{"formula": "karrooite (MgTi2O5)", "xc": "derived from the Bethe-Salpeter equation (on r2SCAN's bands, from G0W0's gap), with any spin-orbit correction", "optical gap (first bright exciton, SOC-corrected) [eV]": 4.47}